DFT results

HSE06 run on Bi1.25As0.75S3 (space group Pnma), random alloy finished: bandgap to the lowest conduction state at the zone-edge wave vector (0.5, 0, 0.5) = 2.18 eV, energy of the lowest conduction band near the k-point (0, 0.26, 0) above the valence-band top = 2.28 eV
HSE06 run on MoSe₀.₅S₁.₅ (space group P6₃/mmc), configurationally random alloy finished: band gap from the valence band maximum to the conduction band edge at K = 1.50 eV